DFT results

formula, method, specific interfacial energy [J/m2]
CdSe(000-1) contacted by Sb, r2SCAN, 0.33
AlGaN2(000-1) contacted by NbPt2, r2SCAN, 2.13
c-BN(110) contacted by Y5Sn3, r2SCAN, 2.57
SiGe(001) contacted by ZrNi, r2SCAN, -0.16
GaN(10-10) contacted by HfNi2Si2, r2SCAN, 1.66
Na on CdSe(000-1), r2SCAN, -2.70
CdS(0001) contacted by Pd2Si, r2SCAN, 1.02
AlSb(001) contacted by Tb, r2SCAN, -1.78